GGA-PBEsol predicts that a neutral Zr-on-Cu antisite in tetragonal ZrRhCuSi₂ (zirconium rhodium copper silicide) (I4̄m2) (25-atom cell) has an electronic density of states near the Fermi level (within about 0.4 eV) of 0.351 states/eV per atom.
HSE06 hybrid DFT predicts that Ga substituting for In (site 2 of 2) in In3AlP2As2 (Amm2) (1 in 12) has a calculated maximum bandgap in the neighbourhood of the Fermi energy of 1.368 eV and a calculated E_gap (HOMO-LUMO) of 1.368 eV.